DFT results

According to r2SCAN+rVV10, antimony-121 Mössbauer spectra of NiIr3Sb12 (space group R-3, No. 148) has a ⟨δ⟩ relative to InSb of -0.43 mm/s.
According to r2SCAN+rVV10, antimony-121 Mössbauer spectra of AuSb2 (gold diantimonide) (space group Cmcm, No. 63) has a ⟨δ⟩ relative to InSb of -2.10 mm/s.
At the DFT-r2SCAN level, the 121Sb Mössbauer spectrum of RhPt3Sb4 (space group P2/m) shows a ⟨δ⟩ relative to InSb of -0.03 mm/s.
At the DFT-r2SCAN level, antimony-121 Mössbauer spectra of GaSb3(PO4)6 (space group R3, No. 146) shows a ⟨δ⟩ relative to InSb of 9.85 mm/s.
At the r2SCAN+rVV10 level, the 121Sb Mössbauer spectrum of orthorhombic Sb2Se3 (space group Pnma) shows a ⟨δ⟩ relative to InSb of -4.63 mm/s.
According to DFT-r2SCAN, antimony-121 Mössbauer spectra of ZrTi2Sb3 (space group Pmc21, No. 26) has a ⟨δ⟩ relative to InSb of 1.11 mm/s.
According to r2SCAN+rVV10, antimony-121 Mössbauer spectra of Hg2Sb3Cl (space group C2/c, No. 15) has a ⟨δ⟩ relative to InSb of -1.53 mm/s.
According to DFT-r2SCAN, antimony-121 Mössbauer spectra of MgTa2Co3Sb3 (space group Cc, No. 9) has a ⟨δ⟩ relative to InSb of 3.07 mm/s.